Computed values

tetragonal BaC₄O₄ (barium squarate) (space group I4/mcm) / DFT-HSE06 / calculated bandgap 4.1 eV
InGaP2 (space group P3m1), +3% biaxial strain in the (0001) plane, other dimensions held / DFT-HSE06 / calculated bandgap 1.1 eV [experiment: unstrained Ga0.5In0.5P (alloy, F-43m): band gap = 1.9 eV (298 K, direct, random alloy (disordered Ga/In))]
rhombohedral TlLi₃Cl₆ (space group R3) / DFT-HSE06 / calculated bandgap 3.5 eV
tetragonal Rb₂SeI₂Cl₄ (space group I4/m) / DFT-HSE06 / calculated bandgap 2.0 eV
tetragonal Mg₂NaCsP₂ (space group P4mm) / r2SCAN+rVV10 / calculated bandgap 1.5 eV
monoclinic AgRh₂La₂ (space group P2/m), +1.2% biaxial strain in the (001) plane / HSE12s / calculated bandgap 0.0 eV
IrP3O9 (space group Cc) / DFT-HSE06 / calculated bandgap 4.3 eV
PbZn3SSe3 (space group Cm) / r2SCAN50+SOC / calculated bandgap 3.7 eV